{"compound": "Mg3Tm", "space_group": "P6_3/mmc", "method": "r2SCAN", "density [g/cm^3]": 4.10, "energy above the convex hull of competing phases [meV/atom]": 23, "density of states at the Fermi level [per eV per atom]": 0.86}